Simulation summary

## Cr2NiRh [P4/mmm]
r2SCAN meta-GGA results
shear modulus G: 106 GPa
elastic modulus (E): 264 GPa
Poisson coefficient: 0.24
ρ: 8.75 g cm⁻³
modulus of hydrostatic compression: 169 GPa
elastic anisotropy index Aᵁ: 0.98